crystal & space group & theory & absorption of a small sphere in water (400 to 700 nm) [μm²/μm³] & absorption of a small sphere in water (700 to 1350 nm) [μm²/μm³] \\
\hline
Sc4BBr3Cl2 & C2/m & r2SCAN & 14 & 8.1 \\
Sc2CuSb4 & P-4m2 & r2SCAN & 14 & 5.4 \\
La2RhGa10 & I4/mmm & r2SCAN & 12 & 4.0 \\
ZrFeCoP2 & I-4m2 & r2SCAN & 14 & 5.1 \\
Ca2NiSi & Amm2 & r2SCAN & 23 & 5.7 \\
PtRhTe4 & P2/m & r²SCAN+rVV10 & 14 & 4.2 \\
Pd6Cu5Au & Cmmm & r2SCAN & 19 & 5.2 \\
FeCoGaAl & I-4m2 & r2SCAN & 16 & 4.2 \\
Ti2GaAl5 & Pbam & r2SCAN & 14 & 7.8 \\
YSc2Mg & P4mm & r2SCAN & 22 & 6.7 \\
Ti3Ni3Pt2 & Pmmm & r2SCAN & 10 & 3.6 \\
Co3Si & Fm-3m & r2SCAN & 16 & 8.4 \\
Y3Zn4Ga2 & C2/m & r2SCAN & 23 & 6.7 \\
Sr5Zn4Al & P4/mmm & r2SCAN & 34 & 7.6 \\
BaRhPt & Imma & r2SCAN & 19 & 5.1 \\
Sr3Au2Ga3 & Cmcm & r2SCAN & 39 & 6.6 \\